Calculations on monoclinic Ba<sub>4</sub>As<sub>2</sub>O in #11 with r2SCAN+rVV10 yield an electron effective mass of 0.38 electron masses.